Calculations on ZnY2As2Se (R3m, No. 160) with r2SCAN+rVV10 yield a calculated band gap of 0.00 eV.